Simulation summary

Crystal  Symmetry  Case  Theory  Result
ZnN6  P21/c  -  CHGNet 0.3.0+D3(BJ) (machine-learned potential)  lowest zone-centre optic mode frequency (negative when imaginary) 23.87 cm⁻¹
CoBaN  Pnma  -  r²SCAN  formation energy -0.55 eV atom⁻¹
ordered Cd0.75Zn0.25O  Pmn21  T = 300 K  r²SCAN  median free path of the heat carriers 26 nm; median group velocity of heat-carrying phonons 1.7 km s⁻¹; median lifetime of heat-carrying phonons 15 ps
ZnNaCsS2  C2/c  -  optPBE-vdW  harmonic mean of the directional hole effective masses 0.852 m₀
ordered Hf0.75Ti0.25O2  R-3m  -  HSE  computed lowest direct bandgap 3.676 eV
CoRh3As4  Pm  -  r²SCAN+rVV10  formation energy -0.44 eV atom⁻¹
AgAl2Se4  I-4  -  r²SCAN+rVV10  plasma energy ħω_p 1.22 eV; root-mean-square Fermi velocity 1.69 ×10⁵ m/s; figure of merit ρ0λ 63.8 ×10⁻¹⁶ Ω m²; minimum plasma frequency 1.01 eV; largest principal value of ωp 1.32 eV; ρλ along the most favorable axis 56.8 ×10⁻¹⁶ Ω m²
Rh5Ca2B4  Fmmm  -  r²SCAN  average linear thermal expansion coefficient at room temperature 8.3 ppm/°C; average linear CTE (300–1000 K) 9.4 ppm/°C; fully quasi-harmonic thermal expansion coefficient at room temperature 8.6 ppm/°C; thermal expansivity due to electrons 0.1 ppm/°C; Grüneisen parameter γ at room temperature 1.61; isochoric temperature derivative of pressure at room temperature 4.1 MPa/K